S1 Sn1 in P21/m by rev-vdW-DF2 -> conventional cell volume (Z = 2) 96.87 Å³
Na2 Sn1 Sr1 Te4 in I-42m by MS1 -> cell volume (16 atoms) 520.8 Å³
Cd2 Mg1 S1 Se2 in Imm2 by vdW-DF2 -> cell volume 347.0 Å³, number of atoms in the cell 12
Au5SbS4 in P21/c by r2SCAN+rVV10 -> volume of the unit cell 912.8 Å³, number of formula units Z 4
Al1 B4 Ta1 in Pmmm by MACE-MPA-0 (machine-learned potential) -> unit cell volume 53.16 Å³, number of formula units Z 1, volume per atom 8.860 Å³
C4 Nb1 Zr3 in R-3m by PET-OMat-S (machine-learned potential) -> conventional cell volume (hexagonal axes) 302.2 Å³, number of formula units Z 3
Al5 Cu1 Ni3 Ru1 in P4mm by PBEsol -> unit-cell volume 123.0 Å³, number of formula units Z 1
O5 Sn4 in C2/m by PBEsol -> unit cell volume (18 atoms) 282.6 Å³
Ga1 In1 N2 in R-3m by SevenNet-0 (machine-learned potential) -> unit cell volume (hexagonal axes) 138.7 Å³, number of atoms in the cell 12
I2 O4 Pb3 Se1 in Amm2 by r2SCAN -> conventional cell volume (Z = 2) 444.1 Å³, volume per atom 22.21 Å³
Sr2OBrI in C2/m by r2SCAN+D4 -> conventional cell volume 655.4 Å³, number of formula units Z 4
K3CePm2Se6 in C2/m by r2SCAN+rVV10 -> volume of the conventional unit cell (24 atoms) 729.4 Å³, volume per atom 30.39 Å³
pyrite IrO2 by rVV10 -> unit cell volume (Z = 4) 123.1 Å³
C1 N1 Sc4 in P2/m by revTPSS -> cell volume V 101.2 Å³, number of atoms in the cell 6
As2 Be2 Li1 Na1 in P-3m1 by r2SCAN+rVV10 -> cell volume V 101.2 Å³, number of atoms in the cell 6, volume per atom 16.86 Å³
MgAgAs-type LuNiSb by PET-OMat-S (machine-learned potential) -> cell volume V (12 atoms) 244.8 Å³